Calculated properties

Sr$_{3}$WO$_{6}$ (R$\bar{3}$), C on the O site (CO), 18f position, fractional coordinates 0.03, 0.18, 0.41, synthesis conditions most favouring the defect by r²SCAN with HSE06 band edges (remark: further charges may be stable) -> energy of formation for net charge -2 with the electron chemical potential at the VBM 10.71 eV
PtCrSbO6 (P42nm) by HSE06 -> calculated min. direct gap 2.93 eV, calculated E$_{g}$^SOC 2.89 eV
Sr$_{5}$CaAl$_{2}$O$_{8}$F$_{2}$ (Fmm2), Ca vacancy (VCa) by r²SCAN with HSE06 band edges -> E$_{ZPL}$ (electron capture, initial charge -1) 4.52 eV, Franck–Condon relaxation energy on electron trapping by the -1 charge state 1.39 eV, mean phonon energy ħω for electron capture at q = -1 54 meV, lower bound on the Huang–Rhys factor S for electron capture in charge state -1 25.7, classical nonradiative multiphonon (NMP) barrier for electron capture in charge state -1 1.77 eV, vertical emission energy for radiative electron capture by the -1 state 3.13 eV
ZnS (P6$_{3}$mc) by r2SCAN -> hole eff. mass (ab plane) 1.1 m_e, hole mass parallel to the c-axis 1.6 m_e [observed: ZnS (wurtzite, P63mc): hole mass 0.51 m_e (in the basal plane), hole mass 1.4 m_e (along c, top valence band (Γ9), approximate)]
MoCoNi2 (I4/mmm), neutral Co vacancy, 36-atom cell by PBEsol -> N(E) within ~0.4 eV of E$_{F}$ 1.021 states/eV per atom
InGaAlAs3 (P3m1), (11-20) surface, 6.2 Å film by GW (G₀W₀@r²SCAN) -> calculated E$_{g}$ (direct) 1.713 eV
BaZnAm$_{2}$S$_{5}$ (I4/mcm) by HSE06 -> calculated E$_{gap}$ 1.26 eV
Cs$_{2}$RhF$_{6}$ (I4/mmm) by r2SCAN -> cell volume per atom 20.3 A^3/atom
ScRh$_{6}$SiAs$_{3}$ (P$\bar{6}$m2) by r2SCAN -> intensity reflection coefficient at 450 nm 50 %, intensity reflection coefficient at 550 nm 50 %, intensity reflection coefficient at 633 nm 51 %, intensity reflection coefficient at 650 nm 51 %
Ag2CdSiTeSe3 (Cm) by r²SCAN + SOC (remark: The undoped crystal's own electrons and holes change the coefficient by 10 μV/K or more up to 10¹⁸ per cm³ at 600 K and up to 10¹⁹ at 900 K, and the second set's often at heavier doping and lower temperature too. Those values, of which some even have their sign reversed, hang on the gap, and on giving electrons and holes the same relaxation time. r2SCAN usually makes a gap too narrow. HSE06 gives these bands a gap of 1.20 eV) -> intrinsic conductivity normalised by the scattering time τ along the axis of highest σ at 600 K 0.0095 ×10¹⁸ per Ω m s, intrinsic conductivity normalised by the scattering time τ along the axis of highest σ at 900 K 0.15 ×10¹⁸ per Ω m s, σ$_{2}$/τ (undoped, 600 K) 0.0071 ×10¹⁸ per Ω m s, σ$_{2}$/τ (undoped, 900 K) 0.11 ×10¹⁸ per Ω m s, smallest principal value of intrinsic σ/τ at 600 K 0.0064 ×10¹⁸ per Ω m s, smallest principal value of intrinsic σ/τ at 900 K 0.10 ×10¹⁸ per Ω m s
SrY(BO$_{3}$)$_{2}$ (R$\bar{3}$) by r2SCAN -> incompressibility 91 GPa
Li2CuW2O8 (P-1) by r2SCAN -> elastic modulus c$_{24}$ 6.5 GPa, elastic modulus c$_{25}$ -20.7 GPa, elastic modulus c$_{26}$ 21.0 GPa, elastic modulus c$_{34}$ 6.9 GPa, elastic modulus c$_{35}$ -31.2 GPa, elastic modulus c$_{36}$ 8.5 GPa
NaPO3 (P-1), interstitial O by r²SCAN with HSE06 band edges -> ε(+1/0) − E$_{v}$ 1.39 eV, E$_{c}$ − ε(+1/0) 5.81 eV, ε(0/−1) − E$_{v}$ 2.89 eV, E$_{c}$ − ε(0/−1) 4.31 eV, ε(−1/−2) − E$_{v}$ 3.30 eV, E$_{c}$ − ε(−1/−2) 3.90 eV
NiNb$_{2}$N$_{4}$ (P$\bar{1}$) by r2SCAN -> ΔH$_{f}$ -0.73 eV atom⁻¹
B1 AlN, shear strain of +2.4% between the [110] and [001] directions by HSE06+BSE -> index of refraction at 589 nm (excitons included) 2.385 [observed: unstrained AlN (P63mc): refractive index 2.1 (infrared)]
TeO$_{2}$ (C2/c), H interstitial ($\mathrm{H_{i}}$), under the most favorable growth conditions for the defect by r²SCAN+rVV10 with HSE06 band edges -> ΔH$_{f}$ (E$_{F}$ = E$_{VBM}$ + E$_{g}$/2) 0.83 eV
SrSnF$_{6}$ (R$\bar{3}$) by r2SCAN -> cell volume per atom 13.2 A^3/atom
MnV2S6 (C2/m) by r²SCAN+rVV10 -> ΔH$_{f}$ -0.95 eV atom⁻¹
Y$_{2}$CoGeO$_{6}$ (P2$_{1}$/c) by r²SCAN+U -> electric field gradient (EFG) V$_{zz}$ at yttrium nuclei -7.73 ×10²¹ V/m², Y quadrupolar asymmetry parameter η$_{Q}$ 0.37, electric field gradient (EFG) V$_{zz}$ at cobalt nuclei 10.8 ×10²¹ V/m², Co quadrupolar asymmetry parameter η$_{Q}$ 0.27, abs(C$_{Q}$) for Co 109 MHz, maximum cobalt nuclear quadrupole resonance (NQR) frequency 23.3 MHz
VFeIrPt (Pmmm) by r2SCAN -> electric field gradient (EFG) V$_{zz}$ at vanadium nuclei 0.20 ×10²¹ V/m², abs(C$_{Q}$) for V 0.245 MHz, maximum vanadium nuclear quadrupole resonance (NQR) frequency 0.052 MHz, electric field gradient (EFG) V$_{zz}$ at iron nuclei -1.58 ×10²¹ V/m²
Mg$_{6}$GeO$_{8}$ (Fm$\bar{3}$m), N on the O site (NO), 24e site (0.23, 0, 0) by r²SCAN with HSE06 band edges -> ε(+2/+1) − E$_{v}$ 0.54 eV, E$_{c}$ − ε(+2/+1) 5.65 eV, ε(+1/0) − E$_{v}$ 1.45 eV, E$_{c}$ − ε(+1/0) 4.74 eV, ε(0/−1) − E$_{v}$ 2.71 eV, E$_{c}$ − ε(0/−1) 3.47 eV
Au$_{6}$CdAs (Pmm2) by PET-OMat-S (machine-learned potential) -> cell volume per atom 18.6 A^3/atom
BaYCuCoO$_{5}$ (P4/nmm) by r²SCAN+U -> ΔH$_{f}$ -2.31 eV atom⁻¹
RbIn$_{5}$S$_{8}$ (C2/m), In-on-S antisite (InS), 4i site at (0.26, 0, 0.35), under the growth conditions most favorable for the defect by r²SCAN with HSE06 band edges (remark: further charges may be stable) -> energy of formation for net charge +3 with the electron chemical potential at the VBM -2.84 eV, energy of formation for net charge +2 with the electron chemical potential at the VBM -1.11 eV, energy of formation for net charge +1 with the electron chemical potential at the VBM 0.30 eV, energy of formation for net charge -1 with the electron chemical potential at the VBM 4.79 eV, energy of formation for net charge -2 with the electron chemical potential at the VBM 7.04 eV, energy of formation for net charge -3 with the electron chemical potential at the VBM 9.29 eV